First-principles data

Task: estimate the r2SCAN result for CuGaIrMg3Y3 (P-6, #174).
Answer: number of 4s electrons per gallium atom in filled states 1.4, Ga 4s-band center vs. EF (occupied states) -6.21 eV, number of 4p electrons per gallium atom in filled states 2.9 and Ga 4p-band center vs. EF (occupied states) -1.67 eV

Task: estimate the r2SCAN+rVV10 result for amorphous Ge49Sn13Se38 (remark: a learned potential made the glass).
Answer: volumetric mass density 5.192 g/cc, Young's modulus 42.086 GPa, CN_avg 3.280, mean nearest-neighbour bond distance 2.563 angstrom and energy of formation -0.100 eV atom⁻¹

Task: estimate the r2SCAN+rVV10 result for Pm-3m PaIr3(100) on I4/mmm ZrH2(101).
Answer: interface separation energy 4.10 J m⁻², closest atomic contact across the interface 1.76 angstrom and work function difference (film minus the substrate) 1.37 eV

Q: What does r2SCAN shifted to the HSE06 gap give for Na2Mg2AsP (P4mm)?
A: The theoretical E_onset − Eg is 0.03 eV, the threshold energy for direct absorption of 10 per micrometer is 3.17 eV, the direct absorption coefficient at 589 nm is 1.1 per μm and the limiting efficiency of a 0.5-micrometre-thick solar cell based on the direct absorption spectrum is 19.6 %.

Q: What does r2SCAN give for Na3AlF6 (P21/c) (at 300 K)?
A: The lattice thermal conductivity κL in the a direction is 1.4 W/mK, the lattice thermal conductivity along the b axis is 1.6 W/mK and the LTC along the c-axis is 1.5 W/mK.

Q: What does rVV10 give for NbPt3S8 (P-3m1, #164) (remark: without LO-TO splitting)?
A: The highest Γ-point phonon frequency is 328 1/cm.

Q: What does GAM give for Cl3GeNa (R3c, #161)?
A: The min. optical phonon freq. at Γ (imag. as negative) is 44.19 1/cm.

Q: What does r2SCAN+rVV10 with HSE06 band edges give for RbLaSe2 (10-14) deposited on Ca2Ge (100)?
A: The VBM of the film relative to the substrate is -2.58 eV and the CBM of the film relative to the substrate is -0.400 eV.

Task: estimate the PBEsol result for AlNZr3 (Cmcm, #63) (+3% [010] uniaxial strain).
Answer: density of electronic states g(E) within roughly 0.2 eV on either side of the Fermi level 0.655 states/eV per atom, elastic strain energy 7.222 meV per atom and stress along the uniaxial loading direction (positive for tension) 4.286 GPa

Task: estimate the r2SCAN result for VNi15Si4 (P4/mmm).
Answer: real part of the relative permittivity at 633 nm -13 and optical dielectric constant (imaginary part, 633 nm) 34

Q: What does r2SCAN give for BaCu3Zn9 (C2/m, #12)?
A: The ⟨q_Bader⟩(Ba) is 1.12 e, the ⟨q_Bader⟩(Cu) is -0.26 e and the ⟨q_Bader⟩(Zn) is -0.04 e.

Task: estimate the PBEsol result for GaO4Ta (Cmmm, #65).
Answer: direction-averaged n(0) 2.270